[DFT-r2SCAN] melt-quenched amorphous Mo–W–N (47 at.% Mo, 20 at.% W and 33 at.% N) (remark: a learned potential made the glass; this method failed its lab check): total thermal conductivity (100 K) = 1.74 W/(m K), total thermal conductivity (150 K) = 2.48 W/(m K), total thermal conductivity (200 K) = 3.19 W/(m K), total thermal conductivity (250 K) = 3.90 W/(m K), total thermal conductivity (400 K) = 6.01 W/(m K), total thermal conductivity (500 K) = 7.46 W/(m K)